Calculations on AlAs (thickness 1.04 um, dopant conc. 5E+15 cm-3) with PBE phonon scattering with HSE06-matched bands in an energy-diffusion equation yield an electron drift velocity at breakdown of 0.658 10⁷ cm/s.